DFT results

compound, space group, method, result, experimental value
KLi2NbSe4, I-42m, r²SCAN+rVV10, energy above the convex hull 47 meV per atom; E_coh per atom 3.90 eV per atom; ρ 3.61 g cm⁻³, -
K3RhO4, "P-1, No. 2", r²SCAN, energy above the convex hull 0.0 meV per atom; E_coh per atom 3.71 eV per atom; ρ 3.47 g cm⁻³, -
indium monotelluride, "R-3m, No. 166", r²SCAN+rVV10, energy above the convex hull 0.0 meV per atom; E_coh per atom 3.01 eV per atom; ρ 5.60 g cm⁻³; energy of formation including the spin-orbit interaction -0.431 eV per atom, "InTe (I4/mcm): density = 6.29 g/cm³ (298 K), formation enthalpy = -17.2 kcal/mol (298 K)"
AgBiSnSe3, "P2_1/m, No. 11", r²SCAN+rVV10, energy above the convex hull 74 meV per atom; E_coh per atom 3.19 eV per atom; ρ 7.11 g cm⁻³; energy of formation including the spin-orbit interaction -0.261 eV per atom, -
Mg2GeSe4, Pnma, r²SCAN, energy above the convex hull 0.0 meV per atom; E_coh per atom 3.48 eV per atom; ρ 4.32 g cm⁻³, -
MnICl, "P2_1/m, No. 11", r²SCAN+U+rVV10, energy above the convex hull 22 meV per atom; ρ 4.07 g cm⁻³; energy of formation including the spin-orbit interaction -1.210 eV per atom, -
Li3FeSiO5, "Pna2_1, No. 33", r²SCAN+U, energy above the convex hull 4 meV per atom; ρ 2.99 g cm⁻³, -
C7H7BrSe, "Pna2_1, No. 33", r²SCAN+rVV10, energy above the convex hull 165 meV per atom; E_coh per atom 4.65 eV per atom; ρ 2.23 g cm⁻³, -